Simulation summary

r2SCAN with HSE06 band edges run on Cs3ZnH5 in I4/mcm, no. 140, cesium self-interstitial finished: transition level above valence band (+1/0) = 3.61 eV, transition level below conduction band (+1/0) = 0.10 eV
HSE run on SrCaZnP2 in Cmc21, P vacancy, site 4a at 0 0.42 0.8 (remark: further charges may be stable) finished: transition level above valence band (+2/+1) = 0.22 eV, transition level below conduction band (+2/+1) = 0.79 eV
DD-RSH-CAM run on Bi3Ga5O12 in Ia-3d, no. 230, hydrogen interstitial defect finished: transition level above valence band (+1/-1) = 3.97 eV, transition level below conduction band (+1/-1) = 1.19 eV
PBE0 run on cubic yttria, aluminum–aluminum defect pair (Al_Y–Al_Y) (remark: the host may rearrange around Al_Y–Al_Y(+2)) finished: transition level above valence band (+2/+1) = 1.16 eV
HSE run on Cd3BeSe4 in P-43m, no. 215, substitutional fluorine impurity at the selenium site finished: transition level above valence band (+1/-1) = 1.50 eV, transition level below conduction band (+1/-1) = 0.62 eV
r2SCAN with HSE06 band edges run on BaV8O21 in P-1, V vacancy, site 2i at 0.46 0.18 0.08 (remark: further charges may be stable) finished: transition level above valence band (+1/-1) = 0.78 eV, transition level below conduction band (+1/-1) = 1.64 eV
DD-RSH-CAM run on strontium germanate (SrGeO3) in P-1, no. 2, substitutional lithium impurity at the strontium site, site 2i at 0.42 0.84 0.99 (remark: further charges may be stable) finished: transition level above valence band (0/-1) = 2.62 eV, transition level below conduction band (0/-1) = 4.82 eV
HSE run on barium zinc niobate (Ba3ZnNb2O9) in P-3m1, no. 164, zinc antisite on the barium site, site 2d at 1/3 2/3 0.34 finished: transition level above valence band (+3/+2) = 0.61 eV, transition level below conduction band (+3/+2) = 3.74 eV, transition level above valence band (+2/0) = 0.85 eV, transition level below conduction band (+2/0) = 3.50 eV
r2SCAN with HSE06 band edges run on TiSn7O16 in Immm, no. 71, substitutional nitrogen impurity at the oxygen site, site 8l at 0 0.19 0.12 (remark: further charges may be stable) finished: transition level above valence band (0/-1) = 2.14 eV, transition level below conduction band (0/-1) = 1.25 eV
HSE run on ordered Mg0.25Cd0.75Se in P-43m, no. 215, magnesium vacancy (remark: further charges may be stable) finished: transition level above valence band (+2/0) = 0.70 eV, transition level below conduction band (+2/0) = 1.34 eV, transition level above valence band (0/-2) = 0.97 eV, transition level below conduction band (0/-2) = 1.06 eV
HSE run on BaAgScSe3 in P21/m, Sr on Ag's site finished: transition level above valence band (+1/0) = 1.39 eV, transition level below conduction band (+1/0) = 0.03 eV
r2SCAN+rVV10 with HSE06 band edges run on BaAg2SnSeS3 in P1, no. 1, barium vacancy finished: transition level above valence band (0/-1) = 0.04 eV, transition level below conduction band (0/-1) = 1.17 eV, transition level above valence band (-1/-2) = 0.17 eV, transition level below conduction band (-1/-2) = 1.04 eV
HSE run on 2H-molybdenum disulphide, phosphorus–titanium defect pair (P_S–Ti_Mo) (remark: P_S–Ti_Mo(-3) may not be converged) finished: transition level above valence band (-2/-3) = 1.24 eV, transition level below conduction band (-2/-3) = 0.20 eV
r2SCAN with HSE06 band edges run on KScO2 in R-3m, Fe on Sc's site finished: transition level above valence band (-1/-2) = 5.27 eV
r2SCAN with HSE06 band edges run on lutetium molybdate (Lu2Mo3O12) in Pbcn, no. 60, lutetium vacancy finished: transition level above valence band (+2/0) = 1.82 eV, transition level below conduction band (+2/0) = 3.66 eV, transition level above valence band (-2/-3) = 2.77 eV, transition level below conduction band (-2/-3) = 2.71 eV
r2SCAN with HSE06 band edges run on HgCd2O3 in R-3m, F on O's site, site 3b at 0 0 0.5 (remark: further charges may be stable) finished: transition level above valence band (+1/0) = 1.30 eV, transition level below conduction band (+1/0) = 0.02 eV